crystal; symmetry; system; method; result
TlHCl; I4/mmm; -; PET-MAD-S 1.6 (machine-learned potential); wavenumber of the lowest-lying optical phonon at the Brillouin zone centre (negative if imaginary) 26.11 cm^-1
Au2SnSb; R-3m; +1.5% biaxial strain in the (11-20) plane; PET-OMat-S (machine-learned potential); wavenumber of the lowest-lying optical phonon at the Brillouin zone centre (negative if imaginary) 55.85 cm^-1
LaNiGe; P-6m2; -; DFT-PBEsol; "wavenumber of the lowest-lying optical phonon at the Brillouin zone centre (negative if imaginary) 97.03 cm^-1; phonon-limited in-plane resistivity ρab at 300 K 48.04 micro-ohm cm; phonon resistivity ρph parallel to c at T = 300 K 186.3 micro-ohm cm; electron-phonon mass enhancement parameter λ 0.926; mean free path of electrons at 300 K 2.663 nm"
LiN3; I4/mcm; -; PET-MAD-S 1.6 (machine-learned potential); wavenumber of the lowest-lying optical phonon at the Brillouin zone centre (negative if imaginary) -145.1 cm^-1